DFT results

| formula | symmetry | theory | remark | result |
|---|---|---|---|---|
| Li2BaRh4Ge2 | P4/mmm | r2SCAN | - | total magnetic moment 0.00 μB/formula unit |
| monoclinic Fe4F13 | C2 | r2SCAN+U | - | total spin moment 1.00 μB/formula unit |
| monoclinic Mo3AgO10 | P2/c | HSE06 | - | total spin moment 1.00 μB/formula unit |
| trigonal RhMnAsO6 | P-31c | r2SCAN+U | - | total magnetic moment 3.00 μB per formula unit |
| monoclinic Ga2Zn3Te2O12 | C2 | PBE | - | total spin moment 0.00 μB/formula unit |
| tetragonal Al2GeS | I-42d | r2SCANh | - | net moment 0.00 μB/formula unit |
| triclinic MnGaP2O8 | P-1 | r2SCAN+U | - | total magnetic moment per formula unit 0.00 μB |
| hexagonal VS2 | P6_3/mmc | r2SCAN+rVV10 | - | total magnetic moment 0.92 μB/formula unit |
| monoclinic Sn2Mn2Sc2C | C2/m | r2SCAN | - | total magnetic moment per formula unit 0.00 μB |
| CuAl4MnSe8 | R3m | r2SCAN+rVV10 | another spin order may be lower | net moment per formula unit 4.00 μB |
| monoclinic Co3LiO4 | C2/m | r2SCAN+U | - | magnetic moment 0.00 μB/formula unit |
| cubic NiCo3Fe4 | Im-3m | r2SCAN | - | net moment per formula unit 18.30 μB |
| cubic CrPbO3 | Pm-3m | r2SCAN+U | - | net magnetic moment per f.u. 2.0 μB |
| tetragonal ScZn4Mg11S16 | I4/mmm | r2SCAN | - | total spin moment per formula unit 0.00 μB |
| Sr2HfIrO6 | C2/m | PBEsol+SOC | - | net magnetic moment 0.04 μB per formula unit |
| orthorhombic LiGe2SiP3 | Pmc2_1 | r2SCAN | - | total magnetic moment per formula unit 0.00 μB |